Calculated properties

Task: estimate the hybrid DFT (HSE06) result for CoInGaO₄ in #74.
Answer: computed E_gap 2.44 eV

Q: What does DFT (LDA) give for the (010) facet of HfSiC₂ in #26 (18.6 Å thin film)?
A: The computed E_gap is 0.20 eV.

Task: estimate the hybrid DFT (HSE06) result for InAl₃AsBi₃ in #160.
Answer: computed E_gap 0.00 eV

Q: What does r2SCAN+rVV10 give for Ni3Si in Pm-3m (+4.5% shear strain between [110] and [001])?
A: The computed E_gap is 0.00 eV.
When unstrained Ni3Si (Pm-3m) is measured, the band gap is 0 eV (metallic, no gap).

Q: What does hybrid DFT (HSE06) give for brownmillerite Sr₂Mn₂O₅ in #46?
A: The computed E_gap is 2.05 eV.

Task: estimate the DD-RSH-CAM with spin-orbit coupling result for NaCuInAlTe₄ in #82.
Answer: computed E_gap 1.75 eV

Q: What does DFT (r2SCAN) give for LiBaN in #194?
A: The computed E_gap is 0.91 eV.

Q: What does r2SCAN+rVV10 give for MoH₅C₉O₃F₃ in #1?
A: The computed E_gap is 3.29 eV.

Q: What does hybrid DFT (HSE06) give for Zr₂Se₃S in #31?
A: The computed E_gap is 1.18 eV.

Task: estimate the DFT-PBEsol result for MgTaRuAu in #216.
Answer: computed E_gap 0.00 eV

Task: estimate the HSEsol result for Rh₃Ni₃Ag₂Al₈ in #123.
Answer: computed E_gap 0.00 eV

Task: estimate the WC result for the (101) facet of MoFe₂Pt₃ in #123 (10.5 Å thin film).
Answer: computed E_gap 0.00 eV